Calculated properties

Formula; Symmetry; System; Method; Δμ_tot of the cell upon incorporation of a single Ag atom [μB]
Ti3SnO8; P2; Ag(i) center; r2SCAN meta-GGA; 1